Calculated properties

We ran r2SCAN meta-GGA on RuPd<sub>3</sub>Ir<sub>2</sub>Si<sub>3</sub> (Amm2, No. 38) and found that its unit-cell volume (18 atoms) is 253.4 Å³.
We ran r2SCAN meta-GGA on ZrRhCo4 (F-43m) and found that its unit cell volume is 309.9 Å³ and its number of atoms in the cell is 24.
When Cs2SiTe3 (C2/m) is calculated with r2SCAN+rVV10, the conventional cell volume (24 atoms) is 1045 Å³.
When ordered W<sub>0.5</sub>Mo<sub>0.5</sub>PAs (Cm, No. 8) is calculated with DFT (PBEsol), the unit cell volume is 186.3 Å³ and the number of atoms in the cell is 12.
We ran PET-OMAD-S (machine-learned potential) on antifluorite dipotassium telluride and found that its unit cell volume (12 atoms) is 530.0 Å³.
We ran r2SCAN meta-GGA on TiGeO<sub>4</sub> (Cmcm, No. 63) and found that its conventional cell volume (24 atoms) is 279.4 Å³ and its volume per atom is 11.64 Å³.
When SrCu4As2 (R-3m) is calculated with PET-OMat-S (machine-learned potential), the unit-cell volume (hexagonal axes, Z = 3) is 360.2 Å³.
When rock-salt PbSe (Fm-3m) is calculated with DFT (PBE), the unit cell volume (8 atoms) is 240.4 Å³.
When CaZrSe2 (P63/mmc) is calculated with MS1, the cell volume V is 183.6 Å³, the number of atoms in the cell is 8 and the volume per atom is 22.96 Å³.
We ran DFT (PBE) on ZrGeSi (Fdd2, No. 43) and found that its volume of the conventional unit cell (Z = 8) is 418.1 Å³.
We ran r2SCAN meta-GGA on CaMn<sub>2</sub>N<sub>3</sub> (P3<sub>1</sub>12, No. 151) and found that its cell volume V is 190.6 Å³, its number of atoms in the cell is 18 and its volume per atom is 10.59 Å³.
We ran LAK on Ti<sub>4</sub>NbRuC<sub>3</sub>N<sub>3</sub> (Pm, No. 6) and found that its unit cell volume (12 atoms) is 125.3 Å³.
When Mg<sub>3</sub>In<sub>2</sub>N<sub>4</sub> (C2, No. 5) is calculated with r2SCAN meta-GGA, the unit cell volume (Z = 2) is 253.4 Å³.
When Sc<sub>2</sub>PdCu (P4/mmm, No. 123) is calculated with r2SCAN meta-GGA, the cell volume (Z = 1) is 69.69 Å³ and the volume per atom is 17.42 Å³.
When Pt<sub>7</sub>Cu (Fm-3m, No. 225) is calculated with WC, the cell volume V is 470.6 Å³ and the number of atoms in the cell is 32.
We ran r2SCAN meta-GGA on W2Mo3Si3 (I4/m) and found that its unit cell volume is 455.0 Å³ and its number of formula units Z is 4.
When Be(HCO3)2 (C2/c) is calculated with r2SCAN meta-GGA, the unit cell volume is 443.1 Å³ and the number of formula units Z is 4.
When Pb4MgSe3Te2 (R-3m) is calculated with PBE0, the volume of the unit cell (hexagonal axes, Z = 3) is 886.8 Å³ and the volume per atom is 29.56 Å³.
We ran PET-OMAD-S (machine-learned potential) on InB<sub>2</sub>AlN<sub>4</sub> (P3m1, No. 156) and found that its volume of the conventional unit cell is 73.73 Å³ and its number of formula units Z is 1.
We ran r2SCAN meta-GGA on Sc<sub>3</sub>NiCuSi (Cmc2<sub>1</sub>, No. 36) and found that its unit cell volume is 417.4 Å³ and its number of atoms in the cell is 24.
We ran HSE06 hybrid DFT on K<sub>3</sub>H<sub>2</sub>F (Immm, No. 71) and found that its cell volume V (12 atoms) is 256.6 Å³.
When CuInSnTe<sub>3</sub>Se (P1, No. 1) is calculated with PET-OMAD-S (machine-learned potential), the unit cell volume is 210.0 Å³, the number of atoms in the cell is 7 and the volume per atom is 30.00 Å³.
We ran DFT (PBE) on Pb<sub>3</sub>Se<sub>2</sub>Te (P-3m1, No. 164) and found that its conventional cell volume is 190.5 Å³ and its number of atoms in the cell is 6.
When GaAlAsSb (Cm, No. 8) is calculated with DFT (PBEsol), the volume of the unit cell is 410.7 Å³, the number of formula units Z is 4 and the volume per atom is 25.67 Å³.
When ordered Cd<sub>0.5</sub>Zn<sub>0.5</sub>O (P3m1, No. 156) is calculated with DFT (PBEsol), the volume of the unit cell (12 atoms) is 167.3 Å³.
We ran r2SCAN meta-GGA on TaW<sub>5</sub> (Cmmm, No. 65) and found that its unit cell volume (12 atoms) is 194.2 Å³ and its volume per atom is 16.18 Å³.
When Gd<sub>2</sub>ScGe<sub>2</sub> (P4/mbm, No. 127) is calculated with r2SCAN meta-GGA, the volume of the conventional unit cell (10 atoms) is 234.0 Å³ and the volume per atom is 23.40 Å³.
We ran DFT (PBEsol) on MnCoPtCu (Pmmm, No. 47) and found that its unit-cell volume is 49.34 Å³ and its number of formula units Z is 1.
We ran r2SCAN meta-GGA on Y<sub>3</sub>PON<sub>4</sub> (I4/mcm, No. 140) and found that its volume of the conventional unit cell (36 atoms) is 428.4 Å³ and its volume per atom is 11.90 Å³.
When Rb<sub>2</sub>MgH<sub>4</sub> (I4/mmm, No. 139) is calculated with DFT (PBEsol), the cell volume V (14 atoms) is 236.6 Å³ and the volume per atom is 16.90 Å³.
When ordered ZnS<sub>0.5</sub>Se<sub>0.5</sub> (P-4m2, No. 115) is calculated with DFT (PBE), the unit cell volume is 87.35 Å³ and the number of atoms in the cell is 4.
We ran r2SCAN meta-GGA on WSi<sub>3</sub>O<sub>8</sub> (Immm, No. 71) and found that its unit-cell volume is 208.7 Å³ and its number of formula units Z is 2.